{"compound": "non-crystalline Al–Si–O (34.8 at.% Al, 4.3 at.% Si and 60.9 at.% O)", "method": "r2SCAN+rVV10", "remark": "a learned potential made the glass", "harmonic heat capacity (100 K) [J/(g K)]": 0.223, "harmonic heat capacity (150 K) [J/(g K)]": 0.395, "harmonic heat capacity (200 K) [J/(g K)]": 0.548, "harmonic heat capacity (250 K) [J/(g K)]": 0.676, "harmonic heat capacity (300 K) [J/(g K)]": 0.778, "harmonic heat capacity (400 K) [J/(g K)]": 0.921}
{"compound": "non-crystalline Hf–La–Ba–O (26.9 at.% Hf, 6.3 at.% La, 1.7 at.% Ba and 65 at.% O)", "method": "r2SCAN+rVV10", "remark": "a learned potential made the glass", "harmonic heat capacity (100 K) [J/(g K)]": 0.126, "harmonic heat capacity (150 K) [J/(g K)]": 0.182, "harmonic heat capacity (200 K) [J/(g K)]": 0.225, "harmonic heat capacity (250 K) [J/(g K)]": 0.257, "harmonic heat capacity (300 K) [J/(g K)]": 0.279, "harmonic heat capacity (400 K) [J/(g K)]": 0.308}
{"compound": "a-NiZrP (atomic ratio Ni:Zr:P = 48:27:25)", "method": "r²SCAN", "remark": "a learned potential made the glass", "harmonic heat capacity (500 K) [J/(g K)]": 0.397, "harmonic heat capacity (600 K) [J/(g K)]": 0.402}
{"compound": "non-crystalline Hf–La–Si–O (21.1 at.% Hf, 10.5 at.% La, 3.5 at.% Si and 64.9 at.% O)", "method": "r2SCAN+rVV10", "remark": "a learned potential made the glass", "harmonic heat capacity (100 K) [J/(g K)]": 0.135, "harmonic heat capacity (150 K) [J/(g K)]": 0.195, "harmonic heat capacity (200 K) [J/(g K)]": 0.241, "harmonic heat capacity (250 K) [J/(g K)]": 0.275, "harmonic heat capacity (300 K) [J/(g K)]": 0.300, "harmonic heat capacity (400 K) [J/(g K)]": 0.332}